Simulation summary

formula	space group	functional	formation energy [eV per atom]
Ra2Mg4Se3S3	C2, monoclinic	r2SCAN	-1.80
RbLiY2Se4	Cmcm, orthorhombic	r2SCAN+rVV10	-1.99